Compound & Space group & Case & Functional & Result & observed \\
\hline
I41/amd ScVO4(110) on Pnma CaSc2O4(001) & - & - & r2SCAN+rVV10 with HSE06 band edges & valence band offset (film relative to the substrate) -0.368 eV; conduction band offset (film relative to the substrate) -1.42 eV & - \\
Ra4PoI5 & Immm & - & r2SCAN+rVV10 & principal component of the electric field gradient at the polonium site 17.2 ×10²¹ V/m²; EFG asymmetry (Po) 0.75 & - \\
tetragonal ordered Hf₀.₅Zr₀.₅Bi₂ & I422 & - & r2SCAN+rVV10 & density of states at the Fermi level 0.23 per eV per atom & - \\
orthorhombic ordered K₀.₂₅Na₀.₅Li₀.₂₅Br & Cmcm & - & r2SCAN with spin–orbit coupling & spin splitting ΔEVB 0.00 meV; valence-band spin-splitting constant 0.00 eV Å; conduction-band spin splitting Δc 0.00 meV; spin-splitting strength α in the conduction band 0.00 eV Å & - \\
Zr6Cu7Zn16 & Fm-3m & - & DFT-r2SCAN & volume-normalized absorption cross section of a small nanosphere in water (400–700 nm) 18 μm²/μm³; volume-normalized absorption cross section of a small nanosphere in water (700–1350 nm) 4.4 μm²/μm³ & - \\
orthorhombic Rb₂CuVS₄ & Fddd & - & r2SCAN+rVV10 & averaged Rb self-IFC 30 N/m; averaged Cu self-IFC 98 N/m; averaged V self-IFC 397 N/m; averaged S self-IFC 138 N/m & - \\
CeMo2Si2C & P4/mmm & - & DFT-r2SCAN & number of 5d electrons per cerium atom in filled states 2.2; occupied Ce 5d band center relative to the Fermi level -3.30 eV; number of 4f electrons per cerium atom in filled states 1.1; occupied Ce 4f band center relative to the Fermi level -0.55 eV; number of 4d electrons per molybdenum atom in filled states 5.2; occupied Mo 4d band center relative to the Fermi level -3.05 eV & - \\
β-SiC & - & +1% biaxial strain parallel to (110) & DFT-PBEsol & calculated energy band gap 1.16 eV & unstrained SiC (3C, F-43m): band gap = 2.2 eV (298 K) \\